First-principles data

Pt4Pd6LiAu [I4/mmm] was studied in vdW-DF, where its density of states within about 0.4 eV of the Fermi level equals 1.277 states/eV per atom.

Ti4Nb5In2 [C2/m] was studied in r2SCAN, where its width of hyperbolic range equals 0.00 eV and its mean interband ε2 from 800 to 2500 nm equals 55.

Sr₃CdPtO₆ [R3̄c] was studied in r2SCAN, where its rms displacement at 298 K (Sr, c) equals 0.079 Å, its rms displacement at 298 K (Sr, perpendicular to c) equals 0.076 Å, its rms displacement at 298 K (Cd, c) equals 0.063 Å, its rms displacement at 298 K (Cd, perpendicular to c) equals 0.087 Å, its rms displacement at 298 K (Pt, c) equals 0.053 Å and its rms displacement at 298 K (Pt, perpendicular to c) equals 0.056 Å.

Fe₃Ge₂ [R3̄m] was studied in r2SCAN, where its energy of formation equals -0.04 eV/atom.

Within r²SCAN+rVV10, InOBr/WS₂ bilayer is found to have a binding energy of 12.8 meV/Å², a spacing of 3.43 Å and an interface dipole of -0.00475 eV.

Within r2SCAN, LaTi₂Ga₂ [I4/mmm] (in the unit cell of LaSc₂Ga₂) is found to have a lowest optical phonon at the zone centre (negative if imaginary) of 98.56 cm⁻¹.

The point defect Si_As in SrAs₂O₆ [P3̄1m] was studied in r²SCAN with HSE06 band edges, where its transition level above valence band (0/-1) equals 1.92 eV and its transition level below conduction band (0/-1) equals 3.67 eV.

Within r²SCAN+U, MnZrO₃ [R3̄] is found to have a volume of 12.3 Å³/atom.

Co₂IrPt₃ [Cmmm] was studied in r2SCAN, where its site moments (Ir) equals 0.66 μB.

ZnMoN₂ [P6₃mc] (gap: own, wavelength: 589, thickness: 500) was studied in r2SCAN, where its calculated height of the onset of absorption above the band gap equals 1.49 eV, its calculated Kane energy of the transition across the least direct gap equals 0.16 eV, its refractive index at 589 nm equals 4.04 and its birefringence at 589 nm equals 0.676.

In₆NP₂As₃ [P3m1] (under biaxial strain of -1% in the (0001) plane) was studied in PBEsol (remark: without LO-TO splitting), where its top optical phonon equals 491 cm-1.

NiPtF6 [R-3] was studied in WC, where its net moment equals 0.25 μB/atom. As measured, NiPtF6 (R-3) has a saturation moment per atom of 0.136 μB (LiSbF6 type, 4.2 K, magnetization vs 1/H).

a (100)-oriented TiAl₂ surface [Cmmm] was studied in r2SCAN, where its surface energy equals 1.89 J/m2.

Within PET-OMat-S (machine-learned potential), Mn₄Bi₃ [C2/m] is found to have a bulk modulus of 50 GPa.

Within r²SCAN+rVV10, Ge₂Sn₃ZnO₆ [P4mm] (at 1 gigapascals) is found to have a calculated smallest direct gap of 1.325 eV.

Au₃ScO₆ [P1̄] was studied in HSE06, where its calculated least direct gap equals 2.57 eV, its calculated band gap with spin-orbit coupling equals 2.52 eV and its calculated least direct gap with spin-orbit coupling equals 2.52 eV.

a (111)-oriented Cu₂HgSiO₄ surface [Pmn2₁] was studied in r2SCAN (remark: perhaps lowered by a distortion), where its surface energy equals 0.45 J/m2.

CrTa₂S₆ [C2/m] was studied in r²SCAN+rVV10, where its energy above hull equals 95 meV/atom, its cohesive energy equals 5.35 eV/atom, its density equals 5.69 g/cm³ and its formation energy with spin-orbit coupling equals -1.027 eV/atom.

C₁₃H₈CuN₄O₆ [P1̄] was studied in r²SCAN+rVV10, where its effective density of valence states at 300 K equals 8e+20 per cm³, its distance to the next valence band of its spin equals 0.00 eV and its distance to the valence top of the other spin equals 0.00 eV.

WOF₃ [Cmcm] (+2.4% (100) biaxial strain, out-of-plane dimension fixed) was studied in rVV10, where its density of states within about 0.2 eV of the Fermi level equals 0.898 states/eV per atom, its energy relative to the unstrained cell equals 17.59 meV/atom and its mean in-plane stress, positive in tension equals 8.431 GPa.

La₂NiCuSi₄ [Amm2] was studied in r2SCAN, where its elastic constant (C44) equals 81.5 GPa, its elastic constant (C55) equals 89.8 GPa and its elastic constant (C66) equals 69.8 GPa.

C₂₀H₁₁Br₂NO₂ [P1̄] was studied in r²SCAN+rVV10, where its volume equals 11.1 Å³/atom.

non-crystalline Si₀.₃₄Te₀.₆₆ was studied in r2SCAN (remark: a learned potential made the glass), where its static dielectric constant equals 10.604.

Within r2SCAN, Ti10Ga6N [P-31m] (remark: metallic, and in good metals electrons carry most of the heat) is found to have a bulk over shear modulus of 1.49, a longitudinal sound speed of 6.63 km/s, a transverse sound speed of 3.94 km/s, a mean sound speed of 4.36 km/s, a Debye temperature of 523 K and a minimum lattice thermal conductivity of 1.3 W/(m K).